{"compound": "cubic Ga2ReW3C (111)", "space_group": "Fd-3m, no. 227", "system": "slab: large", "method": "r²SCAN", "N adsorption energy (r2SCAN) [eV]": -1.67, "O adsorption energy (r2SCAN) [eV]": -1.60, "E_ads(N) − E_ads(O) (r2SCAN) [eV]": -0.08}
{"compound": "rhombohedral Ag2Eu2Ca (10-11)", "space_group": "R-3, no. 148", "method": "r²SCAN", "N adsorption energy (r2SCAN) [eV]": -1.42}